## HfO2 (space group Pca21), Ni migration by the interstitial mechanism, polar orthorhombic, charge +2, unpaired electrons: 2
r2SCAN meta-GGA results
migration barrier along [0 0 1]: 2.24 eV
upper limit of the migration energy within the (0 1 0) plane: 2.69 eV
activation barrier for 3D migration (upper bound): 3.68 eV

## Ta2V0.5Co0.5O6 (space group P42/mnm), configurationally random alloy
r2SCAN+U results
mixing enthalpy: 0.1 meV per atom
Ω (regular solution model): 0.004 eV per shared site
net spin magnetic moment per atom: 0.00 Bohr magnetons per atom
ρ_calc: 8.20 g/cm^3
volume expansion relative to Vegard's rule: 0.0 %

## Dy3Co6Sn5 intermetallic (space group Immm)
r2SCAN+DMFT at 600 K with a fixed double counting, paramagnetic results
remark: 4f levels left out; 4f moments left out
energy gap from paramagnetic DMFT: 0.0 eV
equal-time local moment from DMFT: 1.512 μB

## cubic calcium indium sulfide
DFT (PBEsol) results
formation energy: -1.00 eV atom⁻¹

## NiAs-type CrSe (space group P63/mmc)
MACE-MPA-0 (machine-learned potential) results
remark: not the ground state
lowest ω_opt(Γ) (< 0 if imaginary): 109.0 1/cm

## ScCo3B (space group Pm-3m)
DFT (PBEsol) results
lowest ω_opt(Γ) (< 0 if imaginary): 122.3 1/cm

## strontium aluminum silicide Sr2AlSi (space group P21/m)
r2SCAN meta-GGA results
electronic density of states at the Fermi level N(E_F): 0.55 per eV per atom

## SrAu5Zn intermetallic (space group I-4m2)
r2SCAN meta-GGA results
formation energy: -0.46 eV atom⁻¹